Simulation summary

formula	symmetry	system	functional	remark	ΔE_sub [eV]
D022 titanium trialuminide	-	W_Ti, substituted fraction x = 1/9	r2SCAN	-	0.73
In4P2AsSb	Cm	C substituting for As (site 2 of 2), 1 in 6	LDA	doubtful: it includes the strain energy of another functional's geometry	3.00
stannite CdCu2SiTe4	I-42m	Mn_Cu, substituted fraction x = 1/8	PET-OMat-S (machine-learned potential)	-	0.58
H2CuSeO5	P-1	S substituting for O (site 5 of 5), 1 in 20	HSE06	doubtful: it includes the strain energy of another functional's geometry	2.23
B2 CuPd	Pm-3m	Pt_Cu, substituted fraction x = 1/16	HSE06	-	0.75
tetragonal Ga3Zn4Ca2Si	P-4m2	Al_Zn (site 3 of 3), substituted fraction x = 1/12	r2SCAN	-	0.11
molybdenite (molybdenum disulfide)	P63/mmc	Na_Mo, substituted fraction x = 1/18	r2SCAN+rVV10	-	5.65
orthorhombic CuCsS	Cmcm	Se_S, substituted fraction x = 1/12	r2SCAN	-	0.21